{"formula": "tetragonal BeZnSi2N4", "sg": "I-4, No. 82", "case": "vacancy on the Zn sublattice (V_Zn)", "xc": "r²SCAN with HSE06 band edges", "unpaired electrons (charge +1)": 1, "unpaired electrons (charge 0)": 2, "unpaired electrons (charge -1)": 1, "unpaired electrons (charge -2)": 0.00}
{"formula": "MgHgCd2Se4", "sg": "I-42m", "case": "Hg vacancy", "xc": "r²SCAN+rVV10 with HSE06 band edges", "unpaired electrons (charge +2)": 0.00, "unpaired electrons (charge -1)": 1, "unpaired electrons (charge -2)": 0.00}
{"formula": "sodalite-type tetracalcium trialuminate", "case": "H interstitial (H_i)", "xc": "r²SCAN with HSE06 band edges", "unpaired electrons (charge +1)": 0.00, "unpaired electrons (charge 0)": 1, "unpaired electrons (charge -1)": 0.00}